First-principles data

| Crystal | Space group | System | Method | Dimensionless figure of merit at 900 K, optimised over electron concentration, with the phonon thermal conductivity scaled from 300 K |
|---|---|---|---|---|
| triclinic MoLiO₂ | #2 | - | derived from AMSET without the carriers' screening of phonons (r²SCAN's bands fitted to HSE06's, with spin-orbit coupling), and from the phonons' Boltzmann equation (r²SCAN) | 0.4 |
| trigonal InSiS₃ | #162 | - | derived from AMSET without the carriers' screening of phonons (r²SCAN's bands fitted to HSE06's, with spin-orbit coupling), and from the phonons' Boltzmann equation (r²SCAN+rVV10) | 0.1896 |
| orthorhombic AgNaSb₂ | #33 | temperature: 300 | derived from AMSET without the carriers' screening of phonons (r²SCAN's bands fitted to HSE06's, with spin-orbit coupling), and from the phonons' Boltzmann equation (r²SCAN) | 3.33 |